{"compound": "W2P", "space_group": "I4/mcm", "system": "cell parameters taken from W2B", "method": "DFT-HSE06", "remark": "without LO-TO splitting", "top zone-centre optical mode [cm-1]": 519}
{"compound": "In4AlP3Sb2", "space_group": "Imm2", "system": "at 8 GPa", "method": "DFT-PBEsol", "remark": "without LO-TO splitting", "top zone-centre optical mode [cm-1]": 435}
{"compound": "Ra4SbP3H4", "space_group": "R3m", "method": "DFT-r2SCAN", "remark": "without LO-TO splitting", "top zone-centre optical mode [cm-1]": 2214}
{"compound": "Sn4PtIr", "space_group": "P4/mmm", "method": "DFT-PBEsol", "remark": "without LO-TO splitting", "top zone-centre optical mode [cm-1]": 189}